Simulation summary

PET-OMAD-S (machine-learned potential) predicts that YP in Fm-3m has an orientation-averaged linear thermal expansion coefficient α_L(300 K) of 10.52 ppm/K, an overall Grueneisen parameter (T = 300 K) of 1.689, a C_P(T = 300 K) of 46.42 J/(mol K) and a S(298.15 K) of 56.42 J/(mol K).
r²SCAN, harmonic predicts that the Hf-Ir-Cu-Sn compound Hf2IrCuSn2 in I-42d (element: Sn) has a ratio of the frequencies just above and just below the lowest phonon gap in r2SCAN (1 for a gapless spectrum) of 1, a r2SCAN zero-point vibrational energy of 26.9 meV per atom, a harmonic vibrational entropy at 298 K from r2SCAN of 215.4 J/(mol K), an average vibrational frequency of Sn (r2SCAN) of 148 cm-1, an average force constant of the Sn atoms from the r2SCAN meta-GGA of 164 N/m and a 1D u_rms(Sn) at 0 K (r2SCAN) of 0.0328 Å.
a learned potential, quasi-harmonic to first order, at constant pressure, on a structure that the potential relaxed and DFT didn't gives MnBO3 in C2/c a C_p at 300 K (MLIP) of 77.0 J/(mol K).
PBEsol, harmonic gives LaLuO3 (lanthanum lutetium oxide) in R3c a ratio of upper to lower edge frequency of the lowest phonon band gap (PBEsol, 1 if no gap) of 1.03, a ZPE (PBEsol) of 51.0 meV per atom and a vibrational contribution to the entropy at T = 298 K from DFT-PBEsol of 125.5 J/(mol K).